First-principles data

Within HSE06, the (001) facet of chalcopyrite silver gallium telluride (half a layer of Te termination above AgGa, from the bulk band edges) is found to have a valence band maximum below the vacuum level of 5.0 eV.